Calculated properties

LaMg2Zn2 [I4/mmm] by PET-MAD-S 1.6 (machine-learned potential) → cell volume (10 atoms) 222.9 Å³, volume per atom 22.29 Å³
orthorhombic DyRhZn [Pnma] by r2SCAN → volume of the conventional unit cell (Z = 4) 221.3 Å³, volume per atom 18.44 Å³
rhombohedral PtSi2Zr [R-3m] by HSEsol → unit cell volume (hexagonal axes, 12 atoms) 191.4 Å³
trigonal CSi [P3m1] by PBEsol → volume of the unit cell 65.01 Å³, number of formula units Z 3
tetragonal CdMgSe2 [I-42d] by revPBE+D3(BJ) → unit-cell volume (16 atoms) 426.2 Å³, volume per atom 26.63 Å³
scheelite-type BaMoO4 [I41/a] by r2SCAN+D3 → unit cell volume (Z = 4) 397.2 Å³
rocksalt LaN by PET-OMAD-S (machine-learned potential) → unit-cell volume (Z = 4) 147.8 Å³
triclinic BS4W [P1] by HSE06+D3 → volume of the unit cell (Z = 12) 1407 Å³, volume per atom 19.54 Å³
monoclinic As2La6P3Sb [C2/m] by PBEsol → unit cell volume (24 atoms) 680.9 Å³
tetragonal HfNTa2 [P4/nmm] by r2SCAN+D3(BJ) → cell volume 119.5 Å³, number of atoms in the cell 8
C15 LaNi2 [Fd-3m] by r2SCAN+rVV10 → cell volume 384.7 Å³, number of formula units Z 8, volume per atom 16.03 Å³
tetragonal Cs2PdSe8 [I41/acd] by PBEsol → cell volume 2854 Å³, number of atoms in the cell 88